{"formula": "Ca₂Ir₃AuGa₄", "sg": "P4̄m2", "xc": "r2SCAN", "ε_2^inter(3 eV)": 10, "ε_2^inter(5 eV)": 5.2}
{"formula": "C₉H₅ClN₂O₂", "sg": "P1̄", "xc": "r²SCAN+rVV10", "electron effective mass m* [m₀]": 16.00}
{"formula": "LiN3", "sg": "C2/m", "case": "(100) surface, ending in N over LiN, from the bulk band edges", "xc": "r2SCAN", "surface electron affinity [eV]": 2.14}
{"formula": "Pm-3m LaSn3(111) on Fm-3m Co2MnSi(111)", "xc": "r²SCAN+rVV10", "work of separation (WoS) [J/m^2]": 2.98, "minimum atom–atom distance between film and substrate [Å]": 2.47, "work function difference (film minus the substrate) [eV]": -0.23}
{"formula": "Pr₃ReO₇", "sg": "Cmcm", "xc": "r2SCAN", "Re–O nearest-neighbor distance [Å]": 1.96, "Pr–O nearest-neighbor distance [Å]": 2.31}
{"formula": "Zn₂Sc₂O₅", "sg": "R3m", "xc": "r2SCAN", "switching energy barrier ΔE (upper limit) [meV atom⁻¹]": 153, "upper bound on the polar well depth [meV atom⁻¹]": 147, "nonpolar reference energy per atom above the polar state [meV atom⁻¹]": 147}
{"formula": "non-crystalline Nb-Ta-Zr-O (cation ratio Nb:Ta:Zr = 49:31:20)", "xc": "r2SCAN", "remark": "a learned potential made the glass", "static relative permittivity ε_r": 19.778}
{"formula": "NaPuS₂", "sg": "R3̄m", "xc": "r2SCAN", "electron effective mass for density of states calculations [m₀]": 14, "effective density of states for electrons at T = 300 K [per cm³]": 1.3e+21, "energy difference from the first conduction band to the next with the same spin [eV]": 0.05, "separation between E_c↑ and E_c↓ [eV]": 1.16, "m_h* [m₀]": 0.69, "DOS effective mass m*_DOS (holes) [m₀]": 0.66}
{"formula": "Ba2Hg6ScCr3Os4O24", "sg": "R-3", "xc": "r²SCAN+rVV10", "B_0 [GPa]": 196}
{"formula": "ordered CdTe₀.₇₅Se₀.₂₅", "sg": "Pmm2", "xc": "r²SCAN+rVV10 and r²SCAN", "remark": "signs depend on the cell's orientation", "piezoelectric strain tensor component d15 [pC/N]": 6.0, "piezoelectric strain tensor component d24 [pC/N]": -6.0, "piezoelectric strain tensor component d31 [pC/N]": 2.9, "piezoelectric strain tensor component d32 [pC/N]": -2.6, "piezoelectric strain tensor component d33 [pC/N]": -0.3}
{"formula": "Si2N2O", "sg": "Cmc21", "case": "N vacancy", "xc": "HSE06", "remark": "v_N(0) can rearrange into a lower defect; v_N can rearrange into a lower defect", "(1+/0) defect level above the top of the valence band [eV]": 3.00, "(1+/0) defect level below the bottom of the conduction band [eV]": 3.61, "(0/1-) defect level above the top of the valence band [eV]": 3.61, "(0/1-) defect level below the bottom of the conduction band [eV]": 3.00}
{"formula": "Cs₂Pd(N₃)₄", "sg": "P2₁/c", "case": "P at the N position, 4e site (0.16, 0.68, 0.63), in equilibrium with the decomposition products of the host", "xc": "r²SCAN with HSE06 band edges", "remark": "further charges may be stable", "formation energy E_f of the defect with charge +1 for a Fermi level at the top of the valence band [eV]": 1.35, "formation energy E_f of the defect with charge 0 for a Fermi level at the top of the valence band [eV]": 2.26, "formation energy E_f of the defect with charge -2 for a Fermi level at the top of the valence band [eV]": 8.67}